compound & space group & case & method & remark & WF [eV] & experiment \\
\hline
Nb$_5$WMn$_4$ intermetallic & P4/mmm & (101)-oriented surface, 12.0 Å film & HSE06 & - & 4.05 & - \\
Hf5Ru3 & P4/mmm & (103) surface & r2SCAN & - & 4.17 & - \\
TmFePt$_6$ intermetallic & P4/mmm & (113)-oriented surface & r2SCAN & - & 4.78 & - \\
tungsten molybdenum silicide (W$_2$Mo$_3$Si$_3$) & Ibam & (011)-oriented surface & r2SCAN & - & 4.56 & - \\
TaPd3 & Pmmn & (100) surface, 6.8 Å film & rev-vdW-DF2 & - & 4.93 & - \\
CuGeP$_2$ & I-42d & (110)-oriented surface, 7.5 Å film & BEEF-vdW & - & 5.26 & - \\
trirutile manganese antimonate & - & (100)-oriented surface & r2SCAN & - & 6.21 & - \\
dicalcium cuprate & Immm & (100)-oriented surface, 4.8 Å film & HSE06 & - & 3.55 & - \\
RhTaO4 & Cmmm & (010) surface & r2SCAN & - & 5.53 & - \\
rocksalt zirconium nitride & Fm-3m & (001)-oriented surface, 11.4 Å film & PBEsol & - & 2.39 & ZrN (Fm-3m): work function = 3.9 eV \\
ordered InTe$_{0.5}$Se$_{0.5}$ & - & neutral In vacancy ($\mathrm{V_{In}}$) (next to 1 In and 3 Te) in a sheet, 36-atom cell & TM & doubtful & 5.68 & - \\
TiV$_2$Mo$_6$ intermetallic & P-31m & (3-1-21)-oriented surface & r2SCAN & - & 4.31 & - \\
FeCo$_4$ intermetallic & R-3m & (0001)-oriented surface, 4.0 Å film & optB88-vdW & - & 4.39 & - \\
AgCdCu$_4$Se$_4$Sn$_2$Te$_4$ & P-42m & (101)-oriented surface & PBEsol & - & 4.96 & - \\
Mg$_2$InGa$_2$ intermetallic & P4/mbm & (110)-oriented surface, terminated by Mg over 2 In & r2SCAN & - & 3.84 & - \\
CoPd2Se2 & Ibam & (110) surface, ending in half a plane of Se over 2 Pd & r2SCAN & - & 4.78 & - \\
manganese rhodium arsenide (MnRhAs) & P-62m & (11-21)-oriented surface, terminated by RhAs over Mn & r2SCAN & - & 4.58 & - \\
ScZr2N2 & Immm & (103) surface & r2SCAN & - & 2.90 & - \\
TiGeSi & C2/c & (130) surface & r2SCAN & - & 4.20 & - \\
thallium copper sulfide (TlCu$_4$S$_3$) & P4/mmm & (102)-oriented surface & r2SCAN & - & 4.90 & - \\
barium hafnium tantalum oxide (Ba$_2$HfTaO$_6$) & Fm-3m & (210)-oriented surface & r2SCAN & - & 1.80 & - \\
scandium zinc telluride (Sc$_6$ZnTe$_2$) & P-62m & (10-10)-oriented surface, 6.7 Å film & LDA & - & 3.41 & - \\
Zr$_2$Ni$_3$CuGa$_2$ intermetallic & P3m1 & (11-20)-oriented surface, 6.1 Å film & r²SCAN+rVV10 & - & 4.54 & - \\
SbScSe & P4/nmm & (102)-oriented surface & r2SCAN & - & 4.67 & - \\